DFT results

## Ba2Cu4InGe3 (P-4m2)
r²SCAN results
wavelength (dip in reflectance): 470 nm
reflectance (dip in reflectance): 33 %

## triclinic C15H13ClN2S (P-1, No. 2)
r2SCAN+rVV10 results
nearest neighbours (C–H): 1.08 Å
nearest neighbours (C–N): 1.34 Å
nearest neighbours (C–C): 1.37 Å
nearest neighbours (C–S): 1.73 Å
nearest neighbours (C–Cl): 1.74 Å

## Ti3Zn2O (P4132), (100) surface, ending in Ti over Zn
r²SCAN results
work function: 3.7 eV

## monoclinic C7H3AgN2O2S (P2_1/c, No. 14)
r2SCAN+rVV10 results
mean Bader charge (Ag): 0.68 e
mean Bader charge (C): 0.27 e
mean Bader charge (O): -1.24 e
mean Bader charge (N): -0.57 e
mean Bader charge (H): 0.11 e
mean Bader charge (S): 0.72 e